First-principles data

compound  space group  functional  remark  result
InZn10CuS12  No. 157  r²SCANh  -  net magnetic moment per formula unit 0.00 μB
W4Mo3As14Te14  P3  optB86b-vdW  -  net moment 0.00 μB per formula unit
cuprous chromite  No. 12  PBEsol+U  -  net magnetic moment 0.00 μB/formula unit
GeH2Br2  P21  rev-vdW-DF2  -  net magnetic moment 0.00 μB per formula unit
TiCuGe  Pnma  DFT (r2SCAN)  -  magnetic moment 0.00 μB/formula unit
Al2CoTeO8  No. 65  DFT (r2SCAN)  other calculations of this phase find no net moment  magnetic moment per formula unit 1.00 μB
Y2AlSi2  Immm  DFT (r2SCAN)  -  total magnetic moment 0.00 μB per formula unit
SnGa4S4  No. 82  r²SCAN+rVV10  -  total magnetic moment per formula unit 0.00 μB
Ti2ScAlO6  P4/mmm  DFT (PBEsol)  another spin order may be lower  total magnetic moment 2.0 μB/formula unit
sulvanite-type copper tantalum telluride  -  HSEsol  -  net moment 0.00 μB per formula unit
ZnCa2As2  No. 36  hybrid DFT (HSE06)  -  net magnetic moment 0.00 μB/formula unit
Ruddlesden–Popper potassium tetrafluoronickelate(II)  -  r²SCAN+U  -  total magnetic moment 0.00 μB per formula unit
Co2Na7O6  No. 15  revPBE  in its own antiferromagnetic order  magnetic moment 0.00 μB/formula unit
AuGdF6  No. 148  PBEsol+U  another spin order may be lower  magnetic moment 6.98 μB/formula unit
TaTi47Hf15Si  No. 6  DFT (r2SCAN)  -  net magnetic moment per formula unit 0.00 μB
Fe2As2N3Br3  No. 1  PBEsol+SOC  -  total spin moment per formula unit 0.00 μB
Zn2MnN3  No. 36  hybrid DFT (HSE06)  not the ground state  magnetic moment 2.00 μB per formula unit
orthorhombic zirconium molybdate  -  r²SCANh  -  net magnetic moment 0.00 μB per formula unit
RhFe15  No. 221  DFT (r2SCAN)  -  total magnetic moment 41.13 μB per formula unit
In5Tl4Ho  No. 65  DFT (r2SCAN)  4f moments left out  magnetic moment per formula unit 0.00 μB
OsIr2O6  No. 136  DFT (PBEsol)  -  total magnetic moment 0.00 μB per formula unit
schreibersite (triiron phosphide)  -  HSEsol  -  magnetic moment 8.0 μB/formula unit
Ti15VSi16  Cm  DFT (r2SCAN)  -  total spin moment per formula unit 0.00 μB
CdMg5As2P2  No. 156  r²SCAN+rVV10  -  net magnetic moment per formula unit 0.00 μB